DFT results

When LiAgS (No. 216) is calculated with LDA, the conventional cell volume is 197.3 Å³ and the number of formula units Z is 4.

When Ni3PdCu2Sn2 (No. 224) is calculated with MACE-MPA-0 (machine-learned potential), the unit cell volume (Z = 2) is 224.2 Å³.